First-principles data

Eliashberg theory (on r²SCAN's linear response, with PBEsol's spin-orbit correction) gives intermetallic HfZr₃ (P6₃/mmc) a Sommerfeld coefficient γ in r2SCAN, with any correction for spin-orbit coupling of 9.84 mJ/(mol K²), a superconducting temperature by anisotropic Eliashberg theory in r2SCAN, with any correction for spin-orbit coupling of 0.8 K, an electron-phonon coupling λ of 0.49, a superconducting temperature by isotropic Eliashberg theory of 0.8 K, a London penetration depth without defects in r2SCAN, with any correction for spin-orbit coupling of 64 nm and a coherence length without defects in r2SCAN, with any correction for spin-orbit coupling of 461 nm.
r²SCAN+SOC gives Ba₂Ca₂P₂Se (I4/mmm) (remark: The undoped crystal's own electrons and holes change the coefficient by 10 μV/K or more up to 10¹⁸ per cm³ at 600 K and up to 10¹⁹ at 900 K, and the second set's often at heavier doping and lower temperature too. Those values, of which some even have their sign reversed, hang on the gap, and on giving electrons and holes the same relaxation time. r2SCAN usually makes a gap too narrow. HSE06 gives these bands a gap of 1.00 eV) a undoped Seebeck coefficient (a, 600 K) of -482 μV/K, a undoped Seebeck coefficient (a, 900 K) of -347 μV/K, a undoped Seebeck coefficient (c, 600 K) of 578 μV/K and a undoped Seebeck coefficient (c, 900 K) of 438 μV/K.
r²SCAN+rVV10 with HSE06 band edges predicts that a Mg interstitial in ordered MgTe₀.₇₅S₀.₂₅ (Pmn2₁) (under the most favorable growth conditions for the defect) (remark: further charges may be stable) has a formation energy with Fermi level at valence band top (charge +2) of -2.66 eV, a formation energy with Fermi level at valence band top (charge +1) of -0.46 eV and a formation energy with Fermi level at valence band top (charge 0) of 2.36 eV.
r2SCAN meta-GGA predicts that LaPtSi (lanthanum platinum silicide) (P2₁3) has a volume of 22.4 Å³/atom.